Calculated properties

Sb2TeSe2 (space group Pnma), temperature: 600, bands: hse06, carriers: electrons, doping: 19
functional: AMSET without the carriers' screening of phonons (r²SCAN's bands fitted to HSE06's, with spin-orbit coupling)
μe (AMSET, 600 K): 29 cm2/V·s
μe (AMSET, 600 K, second-best axis): 12 cm2/V·s
relative contribution of polar optical phonons to electron scattering in the pure crystal at 600 K: 92 %
inverse electron lifetime due to polar phonons in the impurity-free crystal at 600 K: 146.3 per ps
electron mobility at n = 10¹⁹ cm⁻³ and 600 K (AMSET): 28 cm2/V·s
electrical conductivity at an electron concentration of 10¹⁹ cm⁻³ and 600 K (AMSET): 44 S/cm

tungsten iron silicide WFeSi (space group F-43m)
functional: AMSET without the carriers' screening of phonons (r²SCAN's bands fitted to HSE06's, with spin-orbit coupling)
μe (AMSET, 600 K): 468 cm2/V·s
(S²σ)_max (n-type, T = 600 K, AMSET): 52.3 μW/(cm K²)
n-type Seebeck coefficient S (10¹⁹ cm⁻³, 600 K, AMSET): -254 μV/K
ZT at optimal n-type doping (T = 600 K, assumed κL): 1.37
μe (AMSET, 600 K, second-best axis): 468 cm2/V·s
inverse electron lifetime due to polar phonons in the impurity-free crystal at 600 K: 18.6 per ps